Computed values

| compound | symmetry | case | method | remark | result |
|---|---|---|---|---|---|
| beta-TaON | P21/c | - | HSE06 | - | largest principal value of the lattice thermal conductivity tensor at 300 K (HSE06, phonon BTE) 26.39 W/mK |
| Ca3WO6 | P21/c | - | HSE06 | - | largest principal value of the lattice thermal conductivity tensor at 300 K (HSE06, phonon BTE) 2.44 W/mK |
| monoclinic Ag3SnAs7 | P2_1/m, no. 11 | - | HSE06 | - | largest principal value of the lattice thermal conductivity tensor at 300 K (HSE06, phonon BTE) 2.53 W/mK |
| triclinic InV7O18 | P1, no. 1 | temperature: 300 | HSE06 | without scattering by spins | largest principal value of the lattice thermal conductivity tensor at 300 K (HSE06, phonon BTE) 1.08 W/mK; κ_lat (a axis, 300 K, HSE06 BTE) 0.84 W/mK; lattice thermal conductivity κb at 300 K from HSE06 BTE calculations 0.90 W/mK; BTE-predicted c-direction phonon thermal conductivity κph at 300 K in HSE06 0.91 W/mK |